crystal, symmetry, functional, "conventional cell volume (hexagonal axes, Z = 3) [Å³]"
barium bismuth telluride BaBi2Te4, R-3m, optB86b-vdW, 773.7